DFT results

BiCuSnS4 in Imma by r²SCAN => average frequency weighted by the Bi partial VDOS 82 1/cm, average frequency weighted by the Cu partial VDOS 100 1/cm, average frequency weighted by the Sn partial VDOS 119 1/cm, average frequency weighted by the S partial VDOS 225 1/cm